[r2SCAN] Eu₂BrClF₂ [No. 99], at T = 300 K: phonon frequency below which 50% of the heat is carried = 46 1/cm, phonon frequency below which 90% of the heat is carried = 160 1/cm
[r2SCAN+rVV10] GeTeSe [No. 11], at T = 300 K: κph = 1.6 W/(m K), lattice thermal conductivity κl in the absence of isotopic disorder = 1.6 W/(m K), lattice thermal conductivity including grain-boundary scattering (100 nm grains) = 1.2 W/(m K), phonon thermal diffusivity = 1.0 mm²/s, ρc_v = 1.49 MJ/(m³ K), heat-capacity-weighted mean anharmonic linewidth relative to frequency (%) = 3.0
[r2SCAN] AgGaO2 [I-42d]: maximum phonon frequency = 751 1/cm, average phonon wavenumber = 299 1/cm, θD (from mean phonon frequency) = 574 K, width of the largest phonon bandgap = 146 1/cm, energy of zero-point lattice vibrations = 55.7 meV atom⁻¹, constant-volume specific heat (Cv, 298 K) = 0.384 kJ/(kg K)
[r2SCAN] Ta₂LaO₆ [No. 12]: T_vis of a 10 nm film = 87 %, spectral width of the hyperbolic regime = 1.56 eV, mean ε2 over 800–2500 nm (interband only, no Drude term) = 0.86
[HSE06] Al₂GaZn₂ [No. 164]: density of states N(E) averaged over approximately EF ± 0.2 eV = 0.367 states/eV per atom
[PBEsol] WCu2Ag [P4/mmm]: softest optical mode frequency at q = 0 (negative if unstable) = 87.86 1/cm, e-ph resistivity at 300 K (I ∥ ab) = 8.910 micro-ohm cm, ρph(300 K) along c = 19.37 micro-ohm cm, total EPC strength λ = 0.319, electron MFP at 300 K = 10.23 nm
[HSE06] BaNaSF [No. 129], [001] axis strained uniaxially by +1.2%: calculated energy gap = 4.31 eV
[HISS] HgAgCr₄Se₈ [No. 216], parallel (FM) spin order: total magnetic moment per atom = 0.81 μB/atom
[r2SCAN+rVV10] 1L WSSe (S side down) on a Ni(111) electrode: work of separation without relaxation = 1.210 J m-2, equilibrium interlayer distance deq = 2.091 Å, WF of the contact = 4.997 eV, sheet-induced vacuum level shift = -0.969 eV
[PBEsol] ordered Mg₀.₂₅Zn₀.₅Cd₀.₂₅S₀.₅Se₀.₅ [No. 6]: E_f = -0.83 eV/atom
[r2SCAN] Ir₃TiCa₂Ge₄ [No. 115]: imaginary part of the interband dielectric function at 3 eV = 7.7, imaginary part of the interband dielectric function at 5 eV = 6.5
[HSE06] HfMg₂O₄ [No. 12]: calculated direct gap Eg^dir = 5.49 eV, calculated band gap in the presence of spin-orbit coupling = 5.48 eV, calculated minimum vertical band gap in the presence of SOC = 5.48 eV
[HSE06 + SOC] IrSbAs [No. 14]: undoped Seebeck coefficient along the best-conducting direction at 600 K = 636 uV/K, undoped Seebeck coefficient along the best-conducting direction at 900 K = 443 uV/K, Seebeck coefficient S of the undoped material at 600 K along the axis of second-highest conductivity = 416 uV/K, Seebeck coefficient S of the undoped material at 900 K along the axis of second-highest conductivity = 311 uV/K, Seebeck coeff. (intrinsic, 3rd most conductive direction, 900 K) = -58 uV/K
[HSE06+BSE] C5H8F4N2O [C2/c], at 1.5 GPa: binding energy E_bind of the lowest momentum-direct exciton = 2.979 eV, photon energy of the first optically allowed exciton resonance = 3.475 eV, refractive index at λ = 589 nm from the Bethe–Salpeter equation = 1.652
[r2SCAN] Eu2RhH7 [C2/c]: transport spin polarisation = 100 %
[r2SCAN] PtMgSi [No. 62]: imaginary part of the interband dielectric function at 0.5 eV = 28, imaginary part of the interband dielectric function at 0.75 eV = 28, imaginary part of the interband dielectric function at 1 eV = 28, imaginary part of the interband dielectric function at 1.25 eV = 26, imaginary part of the interband dielectric function at 1.5 eV = 25, imaginary part of the interband dielectric function at 2 eV = 18
[r2SCAN] Ti2Ni-type PtHf₂: Bader volume averaged over Hf sites = 16.3 Å^3, Bader volume averaged over Pt sites = 27.7 Å^3
[r2SCAN] Ca2ScPt7As3 [I-4m2]: E_f = -1.00 eV/atom
[PET-OMat-S (machine-learned potential)] NaGeCl3 [R3c] (remark: without LO-TO splitting): highest optical phonon frequency at Γ = 298 1/cm
[r2SCAN] K2TiSi6O15 [P21]: titanium electric field gradient (Vzz) = 1.37 ×10²¹ V/m², EFG asymmetry (Ti) = 0.10, magnitude of e²qQ/h at the Ti site = 8.16 MHz, highest-frequency Ti NQR line = 1.75 MHz
[r2SCAN] Pt₆NiFe [No. 123]: Bader volume averaged over Fe sites = 9.3 Å^3, Bader volume averaged over Ni sites = 10.1 Å^3, Bader volume averaged over Pt sites = 16.1 Å^3
[r2SCAN+rVV10] Y₂O₂Te [No. 139]: bulk modulus = 89 GPa
[r2SCAN+rVV10] WSe₂ [No. 187], at T = 600 K: percentage ratio of third-order to harmonic forces under classical thermal sampling = 18, percent of heat-carrying phonon scattering due to four-phonon processes = 5, percentage of lattice thermal conductivity from wave-like tunnelling = 0.00
[r2SCAN] ordered Ba₀.₂₅Ca₀.₇₅S [No. 65]: atomic volume = 25.6 Å³ per atom